Q: What does HSE06 give for Cd₄Ga₂O₇ (P6₃/mmc)?
A: The calculated bandgap energy is 0.8 eV.

Task: estimate the PBEsol result for Rh₂PdSn (I4/mmm).
Answer: calculated bandgap energy 0.0 eV

Q: What does HSE06 give for C₂₄H₁₆CuF₆O₄ (P-1)?
A: The calculated bandgap energy is 3.0 eV.

Q: What does r²SCAN give for Mn2CrAl (Fm-3m)?
A: The calculated bandgap energy is 0.0 eV.

Q: What does HSE06 give for Sr₃C₃H₂ (Cmcm)?
A: The calculated bandgap energy is 1.5 eV.

Q: What does HSE06 give for Pb5SSe4 (R3m) (on the lattice of Hg5SSe4)?
A: The calculated bandgap energy is 0.5 eV.

Q: What does HSE06 give for Pb₂CdUS₆ (R3)?
A: The calculated bandgap energy is 1.9 eV.

Task: estimate the HSE06 result for Cs2U2Te5 (Cmce).
Answer: calculated bandgap energy 0.6 eV